Crystal & Space group & Functional & Bulk elastic modulus [GPa] \\
\hline
Al3 V4 W2 & #2 & DFT-r2SCAN & 187 \\